{"compound": "ordered In₀.₅Al₀.₅As", "space_group": "R3m, no. 160", "method": "HSE06 with spin-orbit coupling", "ΔEg (smallest vertical gap minus band gap, HSE06 with SOC) [eV]": 0.00, "decrease in the HSE06 bandgap on including SOC [eV]": 0.13}